LuC₂ (C2/m, monoclinic); DFT (PBEsol); volume of the unit cell 143.2 Å³; number of formula units Z 4